[r²SCAN] PtNa2H3 (space group Immm): unit cell volume (Z = 2) = 151.3 Å³
[r2SCAN+D3] Bi2AgCsS4 (space group Cmc2_1): unit cell volume = 897.0 Å³, number of atoms in the cell = 32, volume per atom = 28.03 Å³
[r²SCAN] AlZn2NaS4 (space group I-42m): unit cell volume = 336.3 Å³, number of atoms in the cell = 16
[rev-vdW-DF2] Ni7PtSi8 (space group Cm): unit cell volume = 401.9 Å³, number of atoms in the cell = 32, volume per atom = 12.56 Å³
[r2SCAN+rVV10] La5SbTe4 (space group I4/mmm): unit cell volume (20 atoms) = 678.6 Å³
[LDA] AlGaCuTi (space group Pmmm): unit cell volume = 54.65 Å³, number of atoms in the cell = 4
[MACE-MPA-0 (machine-learned potential)] PdSr2 (space group I4/mmm): unit cell volume (Z = 2) = 212.7 Å³, volume per atom = 35.44 Å³
[r²SCAN] FrBe2BO3F2 (space group R32): unit cell volume (hexagonal axes, Z = 3) = 380.2 Å³
[r²SCAN] Hf3PN (space group Cmcm): unit cell volume = 307.0 Å³, number of formula units Z = 4, volume per atom = 15.35 Å³
[r²SCAN] Zn2YGe2 (space group I4/mmm): unit cell volume = 185.6 Å³, number of formula units Z = 2
[PBE] 2H-CoAgO2: unit cell volume (Z = 2) = 89.96 Å³
[r2SCAN+U] IrNiSr2O6 (space group Pmn2_1): unit cell volume (40 atoms) = 489.6 Å³, volume per atom = 12.24 Å³
[r2SCAN+rVV10] CuAg2P (space group Cmcm): unit cell volume = 256.5 Å³, number of formula units Z = 4
[vdW-DF-cx] LiRhS2 (space group P-3m1): unit cell volume (Z = 1) = 62.69 Å³
[r²SCAN] V2ZrTiSi4 (space group Pm): unit cell volume (8 atoms) = 117.4 Å³
[PBE+D3(BJ)] 3R-MoS2: unit cell volume (hexagonal axes) = 154.5 Å³, number of atoms in the cell = 9, volume per atom = 17.17 Å³
[r2SCAN+U+rVV10] Cu2B2O5 (space group P-1): unit cell volume = 173.0 Å³, number of atoms in the cell = 18
[PET-OMAD-S (machine-learned potential)] cotunnite SrF2: unit cell volume (Z = 4) = 173.7 Å³, volume per atom = 14.47 Å³
[r2SCAN+SOC] VWC2 (space group P-6): unit cell volume = 126.9 Å³, number of atoms in the cell = 12
[vdW-DF2] Fe2ZnSe4 (space group C2/m): unit cell volume (Z = 2) = 292.5 Å³
[r2SCAN+rVV10] LiMgPdSn-type AlCoFeTi: unit cell volume = 189.9 Å³, number of atoms in the cell = 16
[PET-OMat-S (machine-learned potential)] NiCo2RuSi8 (space group R3m): unit cell volume (hexagonal axes, Z = 3) = 487.1 Å³
[PBEsol] In2CuAg2Co (space group P3m1): unit cell volume (6 atoms) = 96.30 Å³
[PBEsol+D3] Zn4SO3 (space group P-43m): unit cell volume = 106.1 Å³, number of formula units Z = 1